Computed values

r2SCAN+rVV10 predicts that HfSrTe3 (Pnma, orthorhombic) has a mean Bader charge on strontium atoms of 1.49 e, a mean Bader charge on hafnium atoms of 1.85 e and a mean Bader charge on tellurium atoms of -1.12 e.
DFT (r2SCAN) gives BeRaSiO4 (Cm, monoclinic) a mean Bader charge on radium atoms of 1.69 e, a mean Bader charge on beryllium atoms of 1.77 e, a mean Bader charge on silicon atoms of 3.33 e and a mean Bader charge on oxygen atoms of -1.70 e.
DFT (r2SCAN) gives Mo2W5Nb (I4/mmm, tetragonal) a mean Bader charge on niobium atoms of 0.80 e, a mean Bader charge on tungsten atoms of -0.19 e and a mean Bader charge on molybdenum atoms of 0.07 e.
r2SCAN+rVV10 predicts that C11H14BrKN4O2Pt (C2/m, monoclinic) has a mean Bader charge on bromine atoms of -0.80 e.
DFT (r2SCAN) predicts that V5Ir4Pt (P4/mmm) has a mean Bader charge on vanadium atoms of 1.17 e, a mean Bader charge on iridium atoms of -1.18 e and a mean Bader charge on platinum atoms of -1.11 e.
DFT (r2SCAN) gives FeMg3Y4 (P4/mmm, tetragonal) a mean Bader charge on yttrium atoms of 1.08 e, a mean Bader charge on magnesium atoms of -0.78 e and a mean Bader charge on iron atoms of -1.99 e.
r2SCAN+U predicts that ZnCo3P4O14 (P21/c, monoclinic) has a mean Bader charge on zinc atoms of 1.48 e, a mean Bader charge on cobalt atoms of 1.49 e, a mean Bader charge on phosphorus atoms of 3.88 e and a mean Bader charge on oxygen atoms of -1.53 e.
DFT (r2SCAN) predicts that CoFe6 (R-3, rhombohedral) has a mean Bader charge on iron atoms of 0.03 e and a mean Bader charge on cobalt atoms of -0.20 e.
r2SCAN+rVV10 gives BrF4·2HF (Pc, monoclinic) a mean Bader charge on hydrogen atoms of 0.76 e, a mean Bader charge on bromine atoms of 2.00 e and a mean Bader charge on fluorine atoms of -0.59 e.
r2SCAN+rVV10 gives C12H16MoO6S4 (P-1) a mean Bader charge on molybdenum atoms of 1.45 e, a mean Bader charge on hydrogen atoms of 0.11 e, a mean Bader charge on carbon atoms of -0.06 e, a mean Bader charge on oxygen atoms of -1.31 e and a mean Bader charge on sulfur atoms of 1.35 e.
DFT (r2SCAN) gives Ni3AsS (Pmc21, orthorhombic) a mean Bader charge on nickel atoms of 0.28 e, a mean Bader charge on arsenic atoms of -0.20 e and a mean Bader charge on sulfur atoms of -0.63 e.
DFT (r2SCAN) predicts that SmCuW2O8 (P-1) has a mean Bader charge on samarium atoms of 2.33 e, a mean Bader charge on copper atoms of 0.83 e, a mean Bader charge on tungsten atoms of 3.05 e and a mean Bader charge on oxygen atoms of -1.16 e.
DFT (r2SCAN) predicts that Pt4Pd3Mn (C2/m, monoclinic) has a mean Bader charge on manganese atoms of 1.00 e, a mean Bader charge on palladium atoms of 0.00 e and a mean Bader charge on platinum atoms of -0.25 e.
r2SCAN+rVV10 predicts that C14H18I2N2P2 (P21, monoclinic) has a mean Bader charge on carbon atoms of -0.02 e, a mean Bader charge on hydrogen atoms of 0.06 e, a mean Bader charge on phosphorus atoms of 1.58 e, a mean Bader charge on nitrogen atoms of -1.60 e and a mean Bader charge on iodine atoms of -0.34 e.
DFT (r2SCAN) gives NbScH4 (P4/mmm, tetragonal) a mean Bader charge on scandium atoms of 1.64 e, a mean Bader charge on niobium atoms of 1.24 e and a mean Bader charge on hydrogen atoms of -0.72 e.
DFT (r2SCAN) predicts that ZnK2CsH5 (I4/mcm, tetragonal) has a mean Bader charge on cesium atoms of 0.76 e, a mean Bader charge on potassium atoms of 0.81 e, a mean Bader charge on zinc atoms of 0.60 e and a mean Bader charge on hydrogen atoms of -0.60 e.
DFT (r2SCAN) predicts that Yb4OCl6 (P63mc) has a mean Bader charge on ytterbium atoms of 1.60 e, a mean Bader charge on oxygen atoms of -1.45 e and a mean Bader charge on chlorine atoms of -0.83 e.
DFT (r2SCAN) predicts that Au4Ca2Ba (Immm, orthorhombic) has a mean Bader charge on barium atoms of 1.35 e, a mean Bader charge on calcium atoms of 1.42 e and a mean Bader charge on gold atoms of -1.05 e.
DFT (r2SCAN) gives Ga2Au4ScY (R-3m, rhombohedral) a mean Bader charge on yttrium atoms of 1.80 e, a mean Bader charge on scandium atoms of 1.67 e, a mean Bader charge on gold atoms of -1.03 e and a mean Bader charge on gallium atoms of 0.33 e.
DFT (r2SCAN) gives Sn4Ir2Ca3 (C2/m, monoclinic) a mean Bader charge on calcium atoms of 1.41 e, a mean Bader charge on iridium atoms of -1.54 e and a mean Bader charge on tin atoms of -0.29 e.
DFT (r2SCAN) gives Ga3Au2Ti3 (Immm, orthorhombic) a mean Bader charge on titanium atoms of 1.11 e, a mean Bader charge on gold atoms of -0.78 e and a mean Bader charge on gallium atoms of -0.58 e.
r2SCAN+rVV10 gives C5H13ClN2O2 (P21, monoclinic) a mean Bader charge on carbon atoms of 0.47 e, a mean Bader charge on hydrogen atoms of 0.25 e, a mean Bader charge on oxygen atoms of -1.28 e, a mean Bader charge on nitrogen atoms of -1.16 e and a mean Bader charge on chlorine atoms of -0.78 e.
r2SCAN+rVV10 predicts that Yb2GeSe4 (P21/m) has a mean Bader charge on ytterbium atoms of 1.56 e, a mean Bader charge on germanium atoms of 0.91 e and a mean Bader charge on selenium atoms of -1.01 e.
r2SCAN+rVV10 predicts that C32H34Cl4O6W2 (P-1, triclinic) has a mean Bader charge on tungsten atoms of 1.73 e, a mean Bader charge on oxygen atoms of -1.20 e and a mean Bader charge on chlorine atoms of -0.25 e.